DFT results

1. Sc2FeRhGa4 (Amm2): DFT (r2SCAN) unit-cell volume (16 atoms) 260.6 Å³
2. Y3Cu5Al6 (Pmmn): DFT (r2SCAN) cell volume (28 atoms) 478.8 Å³
3. InBO2 (R3): DFT (r2SCAN) volume of the conventional unit cell (hexagonal axes, Z = 9) 548.3 Å³
4. Li8TiO6 (P63cm): DFT (r2SCAN) unit cell volume 283.0 Å³, number of atoms in the cell 30
5. Al3AsSb2 (I-4m2, no. 119): optB86b-vdW volume of the conventional unit cell (Z = 2) 330.2 Å³, volume per atom 27.51 Å³
6. Cs2PdH2 (I4/mmm): hybrid DFT (HSE06) volume of the unit cell 278.3 Å³, number of atoms in the cell 10
7. langbeinite-type K2Mg2Be3F12: DFT (r2SCAN) cell volume (76 atoms) 954.6 Å³
8. ordered W0.5Mo0.5 (Cmme, no. 67): DFT-PBEsol volume of the conventional unit cell 123.9 Å³, number of atoms in the cell 8
9. Nb3Mo2Al (P4/mmm, no. 123): hybrid DFT (HSE06) unit cell volume 99.67 Å³, number of atoms in the cell 6
10. TiRuAl2Si2 (F222): DFT (r2SCAN) unit-cell volume 337.9 Å³, number of formula units Z 4
11. Zr5Mo2 (I4/mmm, no. 139): HSE03 cell volume (14 atoms) 290.7 Å³
12. LuS2 (C2/m): DFT (r2SCAN) volume of the unit cell 259.3 Å³, number of atoms in the cell 12, volume per atom 21.61 Å³
13. Ge5C3 (P-43m): DFT (LDA) conventional cell volume (Z = 1) 114.1 Å³
14. Bi3Sb2Te2 (C2/m, no. 12): r²SCAN+rVV10 volume of the conventional unit cell (14 atoms) 472.2 Å³
15. La4Te2SeS (P2/m, no. 10): r²SCAN+rVV10 volume of the unit cell 241.0 Å³, number of formula units Z 1, volume per atom 30.12 Å³
16. Na5PS4Cl2 (Amm2, no. 38): r²SCAN+rVV10 unit cell volume 561.1 Å³, number of atoms in the cell 24